trigonal Na2LiCl2 (space group P-3m1); r²SCAN+rVV10; total magnetic moment 0.00 μB per formula unit
monoclinic KSiH3 (space group P21/m); DFT (r2SCAN); total magnetic moment 0.00 μB per formula unit